Simulation summary

Compound; Symmetry; Theory; Unit cell volume (Z = 4) [Å³]
YRhZn4; F-43m; DFT-LDA; 340.9
GeTe2; Pbcn; r2SCAN meta-GGA; 372.8